Formula & Space group & Theory & Result \\
\hline
Sn$_{2}$Pd$_{4}$YLa & P-6m2, No. 187 & r2SCAN meta-GGA & density of states at the Fermi energy 0.52 per eV per atom \\
Y$_{6}$P$_{2}$Te$_{3}$S & C2/m, No. 12 & r²SCAN+rVV10 & number of 4d electrons per yttrium atom in filled states 2.1; number of 3p electrons per phosphorus atom in filled states 3.9; centre of gravity of the occupied P 3p states with respect to the Fermi energy -3.46 eV; number of 5s electrons per tellurium atom in filled states 1.6; centre of gravity of the occupied Te 5s states with respect to the Fermi energy -12.39 eV; number of 5p electrons per tellurium atom in filled states 4.6 \\
C$_{7}$H$_{6}$N$_{2}$O$_{5}$ & Cc, No. 9 & r²SCAN+rVV10 & E_above_hull 578 meV atom⁻¹; cohesive energy of the solid 4.74 eV/atom; density 1.73 g/cm3 \\
Tb$_{2}$Cs$_{3}$Br$_{9}$ & R-3c, No. 167 & r²SCAN+rVV10 & frequency of the highest phonon mode 212 cm⁻¹; ω$_{LO}$,max at Γ 212 cm⁻¹; first moment of the normalized phonon density of states 86 cm⁻¹; Debye temperature θ$_{D}$ from the average phonon frequency 165 K; width of the widest forbidden frequency range between phonon bands 23 cm⁻¹; phonon zero-point energy E$_{ZP}$ 16.0 meV atom⁻¹ \\